Simulation summary

According to DFT (r2SCAN), Mg2NiAu (space group P4/mmm) has a magnesium electric field gradient (V_zz) of 0.11 ×10²¹ V/m², an abs(C_Q) for Mg of 0.520 MHz, a highest Mg NQR frequency of 0.153 MHz, a nickel electric field gradient (V_zz) of -0.62 ×10²¹ V/m² and a quadrupole asymmetry parameter for nickel of 0.00. According to PBEsol+D3(BJ), NaLiZnSnSe4 (space group Pc) (lattice fixed to that of NaLiZnGeSe4) has a theoretical bandgap energy of 1.4 eV. According to hybrid DFT (HSE06), Ba3UVS6 (space group R-3c) has a theoretical bandgap energy of 2.0 eV. According to r2SCAN+rVV10, Ba2Sr2BiSbO (space group I4mm) has a strontium electric field gradient (V_zz) of -9.38 ×10²¹ V/m², a quadrupole asymmetry parameter for strontium of 0.12, an abs(C_Q) for Sr of 69.2 MHz, a highest Sr NQR frequency of 11.5 MHz, a bismuth electric field gradient (V_zz) of -0.68 ×10²¹ V/m² and a quadrupole asymmetry parameter for bismuth of 0.00. According to r2SCAN+rVV10, a bcc W (100)/cubic RhSi (100) stack, lattice match 4 has a work of separation W_sep of 4.81 J m⁻² and a shortest interatomic distance across the interface of 2.53 Å. At the DFT (r2SCAN) level, Pd3Te2 (space group Cmcm) shows a spectral bandwidth of optical hyperbolicity of 0.00 eV, a C* value in CIELAB colour space of 14, a L* of 81, an a* of 2, a b* value of 14 and a minimum plasma frequency over polarization directions of 3.50 eV. According to r2SCAN+rVV10, CaNi3ZnAl (space group P2/m) (ε_[100] = -1.5%, uniaxial) has an electronic density of states near the Fermi level (within about 0.2 eV) of 0.533 states/eV per atom, a total energy per atom referenced to zero strain of 1.542 meV/atom and a stress along the uniaxial loading direction (positive for tension) of -2.253 GPa. At the r2SCAN + SOC level, KLi2AsO4 (space group I-42m) shows an energy separation of the spin-split valence bands of 0.00 meV and a spin splitting Δ_CB of 0.00 meV. According to r2SCAN+rVV10, RbIn2PaBr8 (space group P2/m) has a DOS effective mass m_d* of the conduction band of 23 mₑ, an effective conduction band density of states (300 K) of 2.8e+21 cm⁻³, a ΔE to next CB of 0.14 eV, an effective mass of a hole (m*_h) of 3.4 mₑ, an effective hole mass for density of states calculations of 5.9 mₑ and an effective density of states in the valence band at 300 K of 3.6e+20 cm⁻³. At the DFT (r2SCAN) level, the a-Al2O3/Nb3W interface (remark: a learned potential made the glass; this method failed a lab check: effective work function on HfO₂) shows a Φ_m,eff of 3.864 eV. According to DFT (r2SCAN), Ta4CrSi3 (space group I4/mcm) has a d ln M/d ln V of 2.19 and a hydrostatic bulk modulus of 205 GPa. At the MACE-MPA-0 (machine-learned potential) level, CoAg5 (space group P4/mmm) shows an elastic tensor component C44 of 44.23 GPa, a Poisson's ratio (Hill) of 0.348, a polycrystalline longitudinal sound velocity of 3.700 km s⁻¹, a transverse acoustic velocity v_T in polycrystalline form of 1.787 km s⁻¹ and a Debye temperature (elastic) of 233.0 K. At the DFT (r2SCAN) level, DyBi2O4Cl (space group P4/mmm) shows an average on-site IFC (Dy) of 194 N/m, an average on-site IFC (Bi) of 223 N/m, an average on-site IFC (O) of 162 N/m and an average on-site IFC (Cl) of 31 N/m. According to DFT (r2SCAN), the (110) surface plane of RuPdAl2 (space group P4/mmm) (RuPdAl2 termination above RuPdAl2) has an electron work function of 4.8 eV. At the r2SCAN+rVV10 with HSE06 band edges level, F-43m AlP(100) on Pnma Sr2Sn(001) shows a VBO (AlP relative to Sr2Sn) of -1.62 eV and a CBO (AlP relative to Sr2Sn) of 0.122 eV. According to DFT (r2SCAN), HoCo4B (space group P6/mmm) has a C11 of 262 GPa, a C12 of 119 GPa, a C13 of 114 GPa, a C33 of 326 GPa and a C44 of 76.0 GPa. According to r2SCAN+rVV10, La3TeI7 (space group P3m1) has a lanthanum electric field gradient (V_zz) of 2.34 ×10²¹ V/m², a quadrupole asymmetry parameter for lanthanum of 0.05, an abs(C_Q) for La of 11.7 MHz, a highest La NQR frequency of 2.50 MHz, a tellurium electric field gradient (V_zz) of 2.97 ×10²¹ V/m² and a quadrupole asymmetry parameter for tellurium of 0.00. At the DFT (r2SCAN) level, Nb4IrPd3Si4 (space group Pm) shows an electronic density of states near the Fermi level (within about 0.4 eV) of 0.489 states/eV per atom. At the DFT (r2SCAN) level, Sr2IrPd3Sb4 (space group P-4m2) shows an Ir 5d electron count per atom (filled states) of 8.3, a mean energy of the filled iridium 5d states measured from the Fermi level of -2.51 eV, a Pd 4d electron count per atom (filled states) of 9.4, a mean energy of the filled palladium 4d states measured from the Fermi level of -3.44 eV, a Sb 5s electron count per atom (filled states) of 1.7 and a mean energy of the filled antimony 5s states measured from the Fermi level of -9.86 eV. At the r2SCAN+rVV10 level, C8H11ClCoN3O5P (space group C2/m) shows a pressure derivative of the band gap of -30.4 meV/GPa, a theoretical bandgap volume deformation potential α_V of 0.64 eV, a theoretical V(∂E_g^dir/∂V) of 0.62 eV, a d ln M/d ln V of -0.01 and a hydrostatic bulk modulus of 21.0 GPa. According to DFT-PBEsol, Cd3Zn4S6Se (space group R3m) has an electron effective mass of 0.13 mₑ. At the r2SCAN+rVV10 level, amorphous Ti65Zr35 oxide (remark: a learned potential made the glass) shows a Cahill-Pohl lower limit to the thermal conductivity at 300 K of 1.2 W/(m K), a Cahill–Pohl κ_min in the high-temperature limit of 1.4 W/(m K), a longitudinal sound velocity v_l of 6.38 km s⁻¹ and a shear-wave velocity V_S of 3.29 km s⁻¹. According to r2SCAN+rVV10, the (0001) surface of K3P (space group P63/mmc) (ending in K over KP, from the bulk band edges) has a valence band maximum below the vacuum level of 2.2 eV. According to DFT (r2SCAN), Fe3N (space group C222_1) has a C44 of 72.8 GPa, a C55 of 100 GPa and a C66 of 47.1 GPa.